{"compound": "LaNi2SnSb", "space_group": "P4/nmm, tetragonal", "method": "DFT-r2SCAN", "⟨V_Bader⟩(La) [Å3]": 22.1, "⟨V_Bader⟩(Ni) [Å3]": 15.8, "⟨V_Bader⟩(Sn) [Å3]": 22.2, "⟨V_Bader⟩(Sb) [Å3]": 24.6}